With DFT-r2SCAN, we obtain for SiO2 (space group Cmcm) a hydrostatic bulk modulus of 126 GPa. In the lab, SiO2 (amorphous, fused silica) shows a bulk modulus of 36.6 GPa.
With r2SCAN+rVV10, we obtain for LaAuS2 (space group #12) a hydrostatic bulk modulus of 30.4 GPa.
Calculations on CaTiGe2O7 (space group #5) with DFT-r2SCAN yield a hydrostatic bulk modulus of 132 GPa.
With DFT-r2SCAN, we obtain for GaOF (space group #92) a hydrostatic bulk modulus of 60.1 GPa.